DFT results

crystal & symmetry & functional & remark & result \\
\hline
orthorhombic Ru$_2$PbBaO$_6$ & Imm2 & MACE-MPA-0 (machine-learned potential) & - & cell volume V (20 atoms) 263.0 Å³ \\
trigonal GaInAsP & P3m1 & SevenNet-l3i5 (machine-learned potential) & - & volume of the conventional unit cell 101.0 Å³; number of atoms in the cell 4 \\
trigonal Ru$_2$Si$_3$ (diruthenium trisilicide) & P$\bar{3}$m1 & DFT-LDA & - & cell volume V (5 atoms) 69.17 Å³ \\
orthorhombic manganese monophosphide & - & r2SCAN+rVV10 & - & unit cell volume (8 atoms) 97.52 Å³ \\
hexagonal MoW$_3$Se$_8$ & P$\bar{6}$m2 & PBE+D3(BJ) & - & volume of the unit cell 238.0 Å³; number of formula units Z 1 \\
cubic antiperovskite Ca$_3$NSb & - & PET-OMAD-S+D3(BJ) (machine-learned potential) & - & volume of the unit cell 105.8 Å³; number of atoms in the cell 5 \\
PbSn4Se5 & C2/m & r²SCAN & - & volume of the conventional unit cell (20 atoms) 554.0 Å³; volume per atom 27.70 Å³ \\
Sc2Pd2Hg & P4mm & r2SCAN+rVV10 & - & cell volume V (20 atoms) 372.4 Å³ \\
cubic zirconium(IV) oxide & Fm$\bar{3}$m & PET-OMat-S (machine-learned potential) & - & unit cell volume 134.0 Å³; number of atoms in the cell 12; volume per atom 11.17 Å³ \\
triclinic VSnGa$_2$O$_4$ & P1 & r2SCAN+U+rVV10 & - & unit cell volume 1013 Å³; number of formula units Z 10 \\
Li2SOH2 & Pmn21 & WC & doubtful: it relaxed to a cell whose proportions differ from the given one's by over 8% & cell volume V 127.4 Å³; number of atoms in the cell 12 \\
orthorhombic TaO$_2$Cl (tantalum dioxide chloride) & Cmcm & r2SCAN+rVV10 & - & volume of the conventional unit cell 287.2 Å³; number of atoms in the cell 16; volume per atom 17.95 Å³ \\